DFT results

* rhombohedral CoRu (space group R-3m, No. 166): PET-OMat-S (machine-learned potential) (remark: not the ground state) cell volume (hexagonal axes) 74.51 Å³, number of formula units Z 3
* tetragonal SrTiO3 (space group I4/mcm): r²SCAN+rVV10 cell volume 236.4 Å³, number of atoms in the cell 20
* orthorhombic Ni5In3 (space group Cmmm, No. 65): SevenNet-l3i5 (machine-learned potential) cell volume 231.0 Å³, number of formula units Z 2
* trigonal Lu3N2 (space group P-3m1, No. 164): mBEEF cell volume 81.86 Å³, number of formula units Z 1, volume per atom 16.37 Å³
* AuSe (space group P63mc): PBE+D4 cell volume 100.1 Å³, number of formula units Z 2, volume per atom 25.03 Å³
* cubic lithium sulfide: r²SCAN+D4 cell volume 182.4 Å³, number of atoms in the cell 12
* orthorhombic SrPd5Ge2 (space group Immm, No. 71): PET-OMat-S (machine-learned potential) cell volume (Z = 2) 293.8 Å³
* orthorhombic ordered Ge0.75Sn0.25O2 (space group Pmmm, No. 47): r²SCAN+rVV10 cell volume (12 atoms) 119.5 Å³